Calculated properties

1. monoclinic As6GaIn5 [Cm, No. 8]: SevenNet-l3i5+D3(BJ) (machine-learned potential) cell volume V (24 atoms) 663.0 Å³
2. HfTa2N4 [Cmcm]: r²SCAN unit cell volume (Z = 4) 310.2 Å³, volume per atom 11.08 Å³
3. orthorhombic CdPt2Sr2 [Immm, No. 71]: CHGNet 0.3.0 (machine-learned potential) unit-cell volume 253.9 Å³, number of atoms in the cell 10
4. TiZrCr [Imma]: PBEsol unit cell volume (12 atoms) 195.6 Å³
5. Y2Cr2B3 [C2/m]: PBEsol volume of the unit cell (14 atoms) 208.8 Å³
6. Na2SrSnI6 [R3]: PET-OMat-S (machine-learned potential) unit cell volume (hexagonal axes, Z = 3) 1283 Å³
7. rhombohedral Co6Fe3LuY2 [R-3m, No. 166]: r²SCAN unit cell volume (hexagonal axes) 529.4 Å³, number of atoms in the cell 36
8. TiCuAl [Imma]: r²SCAN volume of the conventional unit cell (Z = 4) 173.7 Å³, volume per atom 14.47 Å³
9. cubic O6PbSrTi2 [Fm-3m, No. 225]: MACE-MPA-0 (machine-learned potential) unit cell volume (40 atoms) 497.0 Å³
10. orthorhombic Ag3Li4Se [Cmcm, No. 63]: r²SCAN volume of the unit cell (32 atoms) 540.8 Å³
11. tetragonal LaScSi [I4/mmm, No. 139]: PBEsol unit cell volume (Z = 4) 291.8 Å³
12. tetragonal Si3Sn [P-4m2, No. 115]: GFN1-xTB (tight binding) unit cell volume 96.45 Å³, number of atoms in the cell 4